r2SCAN+rVV10 predicts that amorphous Zn0.62In0.24Ga0.14O1.19 (remark: a learned potential made the glass) has a high-frequency dielectric constant ε_∞ of 4.29 and an ε_static of 13.8.